Computed values

Formula; Symmetry; Functional; Remark; Result
Sn2SeS; P21/m; r2SCAN+rVV10; with a line 99% as strong at 226 cm⁻¹; phonon frequency with the largest IR intensity 127 1/cm
Ni4SrO8; R-3m, rhombohedral; r2SCAN+U; -; "phonon frequency with the largest IR intensity 535 1/cm; integrated molar absorption coefficient of the strongest IR line 3668 km/mol per formula unit; volume-normalized sum of all IR mode intensities 43.02 km/mol per Å³; relative contribution of the strongest band to the total infrared intensity 51 %; highest Γ-point phonon frequency without LO–TO splitting 653 1/cm"
RuBa3H6O; P4/mbm, tetragonal; r²SCAN; -; "phonon frequency with the largest IR intensity 1486 1/cm; integrated molar absorption coefficient of the strongest IR line 4828 km/mol per formula unit; volume-normalized sum of all IR mode intensities 79.12 km/mol per Å³; relative contribution of the strongest band to the total infrared intensity 38 %; highest Γ-point phonon frequency without LO–TO splitting 1816 1/cm"